DFT results

yttrium indium chloride (YInCl₆) (C2/c) was studied in r²SCAN+D3(BJ), where its mean electron mass equals 1.02 m_e.

Within r²SCAN+rVV10, C4Cl3CoO4Si (R3) (-1.5% uniaxial strain along [11-20]) is found to have a mean electron mass of 6.59 m_e.

cesium europium iodide (Cs₂EuI₄) (I4/mmm) was studied in r²SCAN+rVV10, where its mean electron mass equals 0.50 m_e.

Within r2SCAN, sodium cobalt selenide (Na₂CoSe₂) (Ibam) is found to have a mean electron mass of 5.80 m_e.

C₁₁H₁₆N₄O (P1̄) was studied in r²SCAN+rVV10, where its mean electron mass equals 3.20 m_e.

Within r2SCAN, MgCu₂SiS₄ (Pmn2₁) (biaxial ε_∥ = -0.5%, (001) plane) is found to have a mean electron mass of 0.27 m_e.

bismuth nickel vanadium oxide (BiNiV₂O₈) (P3̄m1) was studied in r²SCAN+U, where its mean electron mass equals 5.40 m_e.

Within r2SCAN, Sr2Mn2OSe2F2 (I4/mmm) is found to have a mean electron mass of 1.30 m_e.

lithium manganese oxide (Li₆Mn₂O₇) (P1̄) was studied in r²SCAN+U, where its mean electron mass equals 9.30 m_e.

Within r²SCAN+rVV10, thallium cadmium iodide (Tl₄CdI₆) (P4/mnc) is found to have a mean electron mass of 0.35 m_e.

potassium silver fluoride (K₄AgF₅) (I4/m) was studied in r2SCAN, where its mean electron mass equals 0.65 m_e.

Within rev-vdW-DF2, scandium indium aluminum nitride (ScIn₃AlN₅) (R3m) is found to have a mean electron mass of 0.13 m_e.

ScRhF6 (R-3) was studied in r2SCAN, where its mean electron mass equals 1.90 m_e.

Mg3Si4O10(OH)2 (P-1) was studied in r²SCAN+rVV10, where its mean electron mass equals 0.50 m_e.

manganese tetrafluoride (P2₁/c) was studied in r²SCAN+U+rVV10, where its mean electron mass equals 33.00 m_e.

Within r2SCAN, Sr₂AuO₂Br (R3̄m) is found to have a mean electron mass of 0.62 m_e.

Within r²SCAN+rVV10, Tl4HgI6 (P4/mnc) is found to have a mean electron mass of 0.36 m_e.

RaNiAtO6 (C2) was studied in r²SCAN+U, where its mean electron mass equals 2.90 m_e.

Ca₈Te₃SeF₈ (C2/m) (fixed Ca₈Te₃SeH₈ cell) was studied in r2SCAN (remark: doubtful), where its mean electron mass equals 1.33 m_e.

copper iridium oxide (Cu₂IrO₅) (C2/c) was studied in HSE06, where its mean electron mass equals 1.60 m_e.

Cs₂HgBr₃Cl (Immm) was studied in r²SCAN+rVV10, where its mean electron mass equals 0.56 m_e.

C18H15Cl6NO5 (P1) was studied in r²SCAN+rVV10, where its mean electron mass equals 6.00 m_e.

Within r²SCAN+rVV10, C₆H₁₃FO₅ (P2₁) is found to have a mean electron mass of 3.20 m_e.